Within HSE06, ordered In0.2Ga0.8P [R3m] (+1% [0001] uniaxial strain) is found to have a computed E_g (direct) of 1.971 eV.
A vacancy on the hydrogen sublattice in K2HfH6 [P-62m] (on the 3g position, fractional coordinates 0.69, 0, 0.5) was studied in DD-RSH-CAM, where its trap level E_t − E_v (+1/0) equals 3.53 eV, its trap depth E_c − E_t (+1/0) equals 2.60 eV, its trap level E_t − E_v (0/−1) equals 5.42 eV and its trap depth E_c − E_t (0/−1) equals 0.71 eV.
Within r2SCAN, Al6PAs5 [P-4m2] (at 4 GPa) (remark: without LO-TO splitting) is found to have an ω_max(Γ) of 461 cm^-1.
Within r2SCAN, Fe3CuSb12 [R-3] is found to have a bulk modulus K of 80 GPa.
Fe2Al3Si3 [P2_1/c] (at 600 kelvin) was studied in r2SCAN (remark: metallic, and in good metals electrons carry most of the heat; the lattice part leaves out scattering by electrons, so may be too high), where its κ_L equals 1.6 W m⁻¹ K⁻¹, its isotopically pure lattice thermal conductivity equals 1.6 W m⁻¹ K⁻¹, its phonon thermal conductivity for a grain size of 100 nm equals 1.5 W m⁻¹ K⁻¹, its lattice thermal diffusivity α_L equals 0.53 mm²/s, its constant-volume volumetric heat capacity ρc_v equals 3.05 MJ/(m³ K) and its heat-capacity-weighted anharmonic phonon linewidth as a percentage of frequency equals 6.0.
Rb5AgO2Te [P4/mmm] was studied in HISS, where its volume equals 33.9 Å^3/atom.
ZnRuCl6 [C2/m] was studied in HSE06, where its computed band gap E_g equals 2.12 eV.
SrMgSb [I4/mmm] was studied in PET-OMat-S (machine-learned potential), where its Hill shear modulus equals 25.50 GPa, its Hill Young's modulus E_H equals 62.59 GPa, its c11 equals 69.71 GPa, its c12 equals 38.30 GPa, its c13 equals 14.13 GPa and its c33 equals 73.66 GPa.
the lithium manganese orthosilicate(110) surface [Pmn2_1] (Mn termination above O, from the bulk band edges) was studied in HSE06, where its conduction band minimum below the vacuum level equals 0.50 eV.
Within r2SCAN, Rh3Te2 [Cmcm] is found to have a minimum Rh–Te interatomic distance of 2.63 Å.
Cu3MnSe2S2 [C2] was studied in r2SCAN, where its EFG tensor eigenvalue V_zz for S equals 0.26 ×10²¹ V/m², its quadrupole asymmetry parameter for sulfur equals 0.63, its abs(C_Q) for S equals 0.433 MHz and its highest pure quadrupole resonance frequency of sulfur equals 0.231 MHz.
Within r2SCAN, Rh2CuAl [Fm-3m] is found to have an imaginary part of the interband dielectric function at 0.5 eV of 36, an imaginary part of the interband dielectric function at 0.75 eV of 27, an imaginary part of the interband dielectric function at 1 eV of 30, an imaginary part of the interband dielectric function at 1.25 eV of 20, an imaginary part of the interband dielectric function at 1.5 eV of 16 and an imaginary part of the interband dielectric function at 2 eV of 18.
Within GW (G₀W₀@r²SCAN), orthorhombic erbium cobaltate (remark: 4f levels left out) is found to have a computed band gap E_g of 1.69 eV.
Sb3Se2 [R-3m] (-3.6% biaxial strain in the (0001) plane, other dimensions held) was studied in r2SCAN, where its lowest zone-centre optic mode frequency (negative when imaginary) equals 38.67 cm^-1.
Within AM05, a neutral vacancy on the calcium sublattice in langasite-type Ca3Al3Si2TaO14 (46-site supercell, all Δμ = 0 relative to the elemental phases) (remark: doubtful: it includes the strain energy of another functional's geometry) is found to have an E_form of 10.40 eV.
K2Sc2ZrSe6 [C2/m] was studied in r²SCAN+rVV10, where its effective electron mass in the b direction equals 0.56 m_e, its electron effective mass along a equals 0.58 m_e and its electron effective mass perpendicular to the ab plane equals 1.9 m_e.
Within r²SCAN+rVV10, SnGe2TeSe2 [Cmc2_1] is found to have a volume of 27.6 Å^3/atom.
ScHf2InN [P4/mmm] was studied in r2SCAN, where its EFG tensor eigenvalue V_zz for Sc equals -5.57 ×10²¹ V/m², its quadrupole asymmetry parameter for scandium equals 0.00, its abs(C_Q) for Sc equals 29.6 MHz, its highest pure quadrupole resonance frequency of scandium equals 6.35 MHz, its EFG tensor eigenvalue V_zz for Hf equals -42.8 ×10²¹ V/m² and its quadrupole asymmetry parameter for hafnium equals 0.35.
Within r2SCAN, spinel CuAl5S8 (remark: signs depend on the cell's orientation) is found to have a piezoelectric coefficient e14 of -0.06 C m⁻².
NbFeP [P21/m] was studied in r2SCAN, where its formation energy per atom equals -0.76 eV atom⁻¹.
LaAg4Al8 [I4/mmm] was studied in r2SCAN, where its intraband plasma frequency equals 4.52 eV, its rms Fermi velocity ⟨v_F²⟩^(1/2) equals 7.11 ×10⁵ m/s, its ρ·λ equals 18.3 ×10⁻¹⁶ Ω m², its minimum plasma frequency equals 4.45 eV, its ħω_p (max) equals 4.67 eV and its product of bulk resistivity and mean free path (ρ_0λ) along the optimal axis equals 17.1 ×10⁻¹⁶ Ω m².
A neutral manganese-on-ytterbium antisite defect in spinel Yb2MnSe4 (28-site supercell, all Δμ = 0 relative to the elemental phases) was studied in MACE-MPA-0 (machine-learned potential), where its E_form equals 2.45 eV.
Within r²SCAN with HSE06 band edges, a vacancy on the beryllium sublattice in BeZnSi2As4 [I-4] is found to have a number of singly occupied orbitals in the 0 charge state of 0.00, a number of singly occupied orbitals in the -1 charge state of 1 and a number of singly occupied orbitals in the -2 charge state of 0.00.
Within r²SCAN+U+rVV10 shifted to the HSE06 gap, PbCoBr4 [Cmcm] is found to have a direct absorption onset at α = 1 μm⁻¹ of 3.47 eV, a computed blueshift of the absorption onset from the bandgap of 0.16 eV, a direct absorption onset at α = 10 μm⁻¹ of 3.68 eV, a linear absorption coefficient (direct transitions, 589 nm) of 0.00 per μm and an ideal solar cell efficiency for a 0.5 μm thick absorber with direct absorption only of 1.4 %.